First-principles data

tetragonal Ru2Al3 (I4/mmm), uniaxial [100] strain of -2% / DFT (LDA) / calculated energy gap: 0.00 eV
cubic SrNi3Rh4O12 (Im-3) / hybrid DFT (HSE06) / calculated energy gap: 0.00 eV